We ran r2SCAN+D3(BJ)-ATM on C10H12Cl2AgN4O2 [P-1] (remark: doubtful: the average over energy may be far from the value at the Fermi level itself, and can even change the other way) and found that its electronic density of states near the Fermi level (within about 0.4 eV) is 0.088 states/eV per atom. We ran r2SCAN on rock-salt yttrium mononitride and found that its E_coh is 6.41 eV atom⁻¹. Measurements on it find a cohesive energy of 1197 kJ/mol, or 6.203 eV per atom (heats of formation). When thallic sulfide(130) surface [Cc] is calculated with r2SCAN+rVV10, the surface energy per unit area is 0.35 J m-2. We ran PBEsol on MgCdSi2As4 [I-4] (+1.2% uniaxial strain along [110]) and found that its lowest zone-center optical phonon frequency (negative if imaginary) is 55.70 cm⁻¹.